TiPd6Cu2 (space group C2/m) / DFT (r2SCAN) / bare intraband plasma frequency ħω_p: 3.58 eV / minimum unscreened ħω_p over polarizations: 3.19 eV / −ε_1/ε_2 at 633 nm: 0.42 / solar absorptivity of the opaque material: 34 % / VLT (10 nm film): 18 % / width of the hyperbolic region: 0.00 eV
V2Mn (space group I4/mmm) / DFT (r2SCAN) / EFG V_zz (V): 0.77 ×10²¹ V/m² / electric field gradient asymmetry η at the vanadium nucleus: 0.00 / magnitude of the V quadrupole coupling constant: 0.968 MHz / highest V NQR frequency: 0.207 MHz / EFG V_zz (Mn): -1.11 ×10²¹ V/m² / electric field gradient asymmetry η at the manganese nucleus: 0.00
CPO-27-Cu (C8H2Cu2O6) / r2SCAN+rVV10 / elastic modulus c11: 31.0 GPa / elastic modulus c12: 24.0 GPa / elastic modulus c13: 13.4 GPa / elastic modulus c33: 26.8 GPa / elastic modulus c44: 18.3 GPa / elastic modulus c14: 3.9 GPa
KScW2O8 (space group C2/c, monoclinic) / r2SCAN shifted to the HSE06 gap / n (λ = 589 nm, E at 64° to a): 2.15 / n (E ∥ b, λ = 589 nm): 2.22 / index of refraction at 589 nm for light polarized 23° from the c-axis: 2.23
TiAu4Zn5 (space group P4/mmm, tetragonal) / DFT (r2SCAN) (remark: metallic, and in good metals electrons carry most of the heat) / Pugh's ratio B/G: 4.01 / v_l: 3.76 km/s / transverse wave speed c_T: 1.63 km/s / v_m: 1.84 km/s / Debye temperature (Θ_D): 219 K / glass limit of κ_lat: 0.62 W/(m·K)
La2Nb2N3 (space group C2/m, monoclinic) / DFT (r2SCAN) / G: 77.6 GPa / E: 196 GPa / Poisson's ratio: 0.26 / density ρ: 7.29 g/cm³ / bulk modulus: 136 GPa / universal anisotropy: 0.24
LiY5S6 (space group C2/m, monoclinic) / DFT (r2SCAN) / theoretical bandgap: 0.00 eV
ilmenite-type CdTiO3 / DFT (r2SCAN) / elastic modulus c11: 302 GPa / elastic modulus c12: 158 GPa / elastic modulus c13: 109 GPa / elastic modulus c33: 222 GPa / elastic modulus c44: 42.5 GPa / elastic modulus c14: 10.6 GPa
TmPS (space group Pnma, orthorhombic) / DFT (r2SCAN) / root-mean-square displacement of sulfur atoms along a at 298 K: 0.071 Å / rms displacement of S along the b axis at 298 K: 0.070 Å / root-mean-square displacement of sulfur along the c axis at 298 K: 0.076 Å
LaMgGa2Al (space group I-4m2, tetragonal) / DFT (r2SCAN) / cell volume per atom: 21.4 Å³ per atom
CuRh(SO4)2 (space group C2/m, monoclinic) / DFT (r2SCAN) / bulk modulus B_0: 64 GPa
Ba2SnSbO6 (space group Fm-3m, cubic) / DFT (r2SCAN) / bare intraband plasma frequency ħω_p: 3.66 eV / lowest bulk plasmon energy: 1.88 eV / interband absorption onset energy: 0.63 eV / transparency bandwidth above the plasmon resonance: 2.94 eV / solar absorptivity of the opaque material: 59 % / VLT (10 nm film): 95 %
Li3Rh2PuS6 (space group C2/m, monoclinic) / DFT (r2SCAN) / E(VB) − E(VB−1) in the spin channel of the valence-band maximum: 0.25 eV
ErAcPdSe3 (space group P2_1/m, monoclinic) / r2SCAN+rVV10 (remark: 4f levels left out) / E above hull: 32 meV atom⁻¹ / density ρ: 8.31 g/cm³ / ΔE_f with SOC: -1.865 eV per atom
alpha-Sr2GeN2, (001) facet, terminated by Sr2GeN2 over Sr2GeN2 / DFT (r2SCAN) / vertical relaxation of surface strontium (negative towards the centre of the slab): -0.01 Å / vertical relaxation of surface germanium (negative towards the centre of the slab): 0.07 Å / vertical relaxation of surface nitrogen (negative towards the centre of the slab): -0.11 Å
Li2RaGeSe4 (space group I-42m, tetragonal), neutral vacant Se site (Va_Se), 32-site supercell / mBJ / theoretical maximum bandgap in the neighbourhood of the Fermi energy: 1.825 eV / theoretical electronic gap between occupied and empty levels: 1.825 eV
La2MgAlO6 (space group R-3, rhombohedral) / DFT (r2SCAN) / formation energy per atom: -3.26 eV per atom
BaMgZnGa (space group R3m, rhombohedral) / DFT (r2SCAN) / absorption cross section per unit volume of a small sphere in water from 400 to 700 nm: 17 μm²/μm³ / absorption cross section per unit volume of a small sphere in water from 700 to 1350 nm: 6.9 μm²/μm³
UH12C8O6 (space group P-1) / r2SCAN+rVV10 / phonon cut-off frequency ν_max: 3096 cm⁻¹ / highest long-wavelength LO phonon frequency ω_LO: 3096 cm⁻¹ / average phonon frequency: 1108 cm⁻¹ / Debye characteristic temperature from the first moment of the phonon spectrum: 2126 K / max. phononic bandgap width: 1409 cm⁻¹ / vibrational zero-point energy: 206.1 meV atom⁻¹
Sr2RuFeS6 (space group C2/m, monoclinic) / hybrid DFT (HSE06) / net spin moment: 0.78 μB per atom
C14H12F2MgO6 (space group P2_1/c, monoclinic) / r2SCAN+rVV10 / average Mg Bader charge: 1.78 e / average H Bader charge: 0.27 e / average C Bader charge: 0.31 e / average O Bader charge: -1.32 e / average F Bader charge: -0.70 e
MgSn(BO3)2 (space group R-3, rhombohedral), F incorporated on the O sublattice (F_O) / r2SCAN with HSE06 band edges / number of unpaired electrons (q = +1): 0.00 / number of unpaired electrons (q = 0): 1 / number of unpaired electrons (q = -1): 0.00
Mg5Rh6Ga (space group Immm, orthorhombic) / DFT (r2SCAN) / intraband plasma frequency: 5.89 eV / square root of the mean-square Fermi velocity: 6.78 ×10⁵ m/s / product of electrical resistivity ρ and carrier mean free path λ: 9.94 ×10⁻¹⁶ Ω m² / ω_p,min: 5.69 eV / largest intraband plasma frequency: 6.00 eV / ρλ product along the best axis: 9.61 ×10⁻¹⁶ Ω m²
amorphous 80.2HfO2·19.8Nb2O5 / r2SCAN+rVV10 (remark: a learned potential made the glass; this method failed its lab check; its conductivities tend to be low) / harmonic Allen-Feldman heat conductivity at 300 K: 0.814 W/(m·K) / thermal diffusivity D at T = 300 K: 0.335 mm²/s